| Compound | Space group | System | Functional | Remark | Result |
|---|---|---|---|---|---|
| K2NaCaCl5 | Cmc21 | - | r2SCAN+rVV10 | - | m_h* along a 7.9 mₑ; hole mass parallel to the c-axis 20 mₑ |
| Hf4TiC5 | I4/m | - | r2SCAN | - | atomic volume 12.1 A^3/atom |
| KSn4(PO4)3 | R3c | - | r2SCAN | - | calculated direct band gap with SOC 4.09 eV |
| Pd8CuIn2 | C2/m | - | r2SCAN | - | formation energy from the elements -0.33 eV atom⁻¹ |
| α-NaFeO2-type potassium bismuth disulfide | - | interstitial K | r2SCAN+rVV10 with HSE06 band edges | - | ε(0/1+) − E_v 2.13 eV; donor ionization energy (0/1+) 0.00 eV |
| CaZrGeO5 | P-1 | La on Ca's site, in the growth that favours it most | r2SCAN with HSE06 band edges | - | E_form at the VBM (q = +1) -3.29 eV; E_form at the VBM (q = -1) 6.24 eV |
| Nb2RuIr3 | Cmmm | - | r2SCAN | - | density of states at the Fermi level with spin-orbit coupling 0.42 per eV per atom; cohesive energy per atom with spin-orbit coupling (SOC) 6.92 eV atom⁻¹ |
| AlSiTe3 | P-31m | - | r2SCAN with spin–orbit coupling | The undoped crystal's own electrons and holes change the coefficient by 10 μV/K or more up to 10¹⁸ per cm³ at 900 K, and the second set's often at heavier doping and lower temperature too. Those values hang on the gap, and on giving electrons and holes the same relaxation time. r2SCAN usually makes a gap too narrow. HSE06 gives these bands a gap of 1.47 eV | undoped electrical conductivity over relaxation time at 600 K 5.2e-05 ×10¹⁸ per Ω m s; undoped electrical conductivity over relaxation time at 900 K 0.0062 ×10¹⁸ per Ω m s |
| Zr6MoRu5 | Cmmm | - | r2SCAN | - | Fermi-level density of states 0.38 per eV per atom |
| Ca2RhNiGe2 | P-4m2 | - | PBEsol | - | DOS within ~0.2 eV of E_F 0.883 states/eV per atom; isotropic shear modulus μ (Hill approximation) 21.57 GPa; VRH-averaged elastic modulus E 58.04 GPa; elastic stiffness coefficient c11 103.6 GPa; elastic stiffness coefficient c12 21.20 GPa; elastic stiffness coefficient c13 60.68 GPa |
| AuTe2I | Pmma | - | HSE06 with spin–orbit coupling | - | intrinsic S_cc(300 K) -47 uV/K; intrinsic S_cc(600 K) -76 uV/K; intrinsic S_cc(900 K) -88 uV/K |
| NpOs2 | Fd-3m | - | r2SCAN | - | plasma energy ħω_p 3.15 eV; root mean square (RMS) electron velocity on the Fermi surface 2.49 ×10⁵ m/s; resistivity–mean free path product (ρλ) 13.4 ×10⁻¹⁶ Ω m²; spin polarisation of the current 22 % |